Computed values

* β-Li3TaO4 [C2/c], Li vacancy, site 8f at 0.19 0.12 0.89: r2SCAN with HSE06 band edges number of unpaired electrons in the +1 charge state 0.00, number of unpaired electrons in the 0 charge state 1, number of unpaired electrons in the -1 charge state 0.00
* Sc2CF2 [P-3m1, trigonal], interstitial C (C_i): r2SCAN+rVV10 with HSE06 band edges number of unpaired electrons in the +4 charge state 0.00, number of unpaired electrons in the +3 charge state 1, number of unpaired electrons in the +2 charge state 0.00, number of unpaired electrons in the +1 charge state 1, number of unpaired electrons in the 0 charge state 0.00, number of unpaired electrons in the -1 charge state 1
* SrSiN2 [P21/c, monoclinic], antisite N on the Si sublattice (N_Si): r2SCAN with HSE06 band edges number of unpaired electrons in the +1 charge state 0.00, number of unpaired electrons in the 0 charge state 1, number of unpaired electrons in the -1 charge state 0.00
* aluminum tantalate (AlTaO4) [Pbcn, orthorhombic], Si substituting for Al (Si_Al): r2SCAN with HSE06 band edges (remark: further charges may be stable) number of unpaired electrons in the +1 charge state 0.00, number of unpaired electrons in the 0 charge state 1
* o'-phosphorus pentoxide [Pnma, orthorhombic], C substituting for O (C_O), on the 8d position, fractional coordinates 0.13, 0.0, 0.29: r2SCAN+rVV10 with HSE06 band edges number of unpaired electrons in the +2 charge state 0.00, number of unpaired electrons in the +1 charge state 1, number of unpaired electrons in the 0 charge state 0.00, number of unpaired electrons in the -1 charge state 1, number of unpaired electrons in the -2 charge state 0.00
* In6WO12 [R-3], Mg on In's site: r2SCAN with HSE06 band edges number of unpaired electrons in the +2 charge state 1, number of unpaired electrons in the +1 charge state 0.00, number of unpaired electrons in the -1 charge state 0.00
* ordered CuAlTe0.5Se1.5 [C2, monoclinic], antisite Cu on the Al sublattice (Cu_Al): r2SCAN with HSE06 band edges number of unpaired electrons in the 0 charge state 2, number of unpaired electrons in the -1 charge state 1, number of unpaired electrons in the -2 charge state 0.00
* PdP2 [C2/c], interstitial H: r2SCAN with HSE06 band edges number of unpaired electrons in the +1 charge state 0.00, number of unpaired electrons in the 0 charge state 1
* barium titanate (BaTiO3) [Amm2, orthorhombic], Ba vacancy defect (v_Ba): r2SCAN with HSE06 band edges (remark: By its imaginary polar vibration the perfect crystal would distort at 0 K, and these numbers are for the undistorted form) number of unpaired electrons in the +2 charge state 0.00, number of unpaired electrons in the +1 charge state 1, number of unpaired electrons in the 0 charge state 0.00, number of unpaired electrons in the -2 charge state 0.00
* strontium molybdate (SrMoO4) [P21/c, monoclinic], O vacancy defect (v_O), 4e (0.12, 0.65, 0.61): r2SCAN with HSE06 band edges number of unpaired electrons in the +2 charge state 0.00, number of unpaired electrons in the +1 charge state 1, number of unpaired electrons in the 0 charge state 0.00, number of unpaired electrons in the -1 charge state 1
* Ca2HfO4 [Pbam, orthorhombic], antisite Ca on the Hf sublattice (Ca_Hf): r2SCAN with HSE06 band edges (remark: further charges may be stable) number of unpaired electrons in the -1 charge state 1, number of unpaired electrons in the -2 charge state 0.00
* YMgInS4 [Imma, orthorhombic], Li substituting for Mg (Li_Mg): r2SCAN with HSE06 band edges number of unpaired electrons in the +3 charge state 0.00, number of unpaired electrons in the 0 charge state 1, number of unpaired electrons in the -1 charge state 0.00